formula & space group & functional & remark & result \\
\hline
MnH₂P₄O₁₂ & No. 14 & DFT-HSE06 & - & largest magnitude of the magnetisation integrated over one Mn-centred atomic sphere 4.29 μ_B \\
InAlAs₂(001)–V₂Ga₅ interface & - & r²SCAN with HSE06 band edges & this method failed its lab check & n-type Schottky barrier height 0.56 eV; p-type Schottky barrier height 0.80 eV \\